[r2SCAN] ordered Cu3Sn0.5Si0.5 (Pmm2): unit-cell volume = 103.0 Å³, number of atoms in the cell = 8
[HSE06] GaBN2 (I-42d): unit cell volume (Z = 4) = 131.2 Å³
[r2SCAN+rVV10] ordered CsSn0.5Ge0.5I3 (Amm2): volume of the conventional unit cell (20 atoms) = 891.6 Å³, volume per atom = 44.58 Å³
[PET-OMat-S (machine-learned potential)] ThSb2 (P4/nmm): unit cell volume = 179.2 Å³, number of atoms in the cell = 6
[r2SCAN] Cd2TlPN4 (Pmn2_1): unit cell volume (16 atoms) = 221.9 Å³
[GFN1-xTB (tight binding)] NbSe2 (P6_3/mmc): unit cell volume = 208.1 Å³, number of atoms in the cell = 12
[MACE-MPA-0 (machine-learned potential)] Mo2WPt6Ni3 (Cmmm): conventional cell volume (Z = 2) = 348.5 Å³
[r2SCAN] CaLaAuSSe2 (Cmcm): volume of the unit cell = 599.2 Å³, number of formula units Z = 4
[r2SCAN] CoIr2Se4 (Fd-3m): cell volume V (56 atoms) = 1120 Å³
[PBE] GeSn2N4 (I-42d): unit-cell volume (28 atoms) = 388.0 Å³
[r2SCAN] Ti3Rh2IrAs3 (P3m1): unit cell volume (9 atoms) = 151.7 Å³
[r2SCAN] Ru3Cd (P-3m1): cell volume = 119.4 Å³, number of formula units Z = 2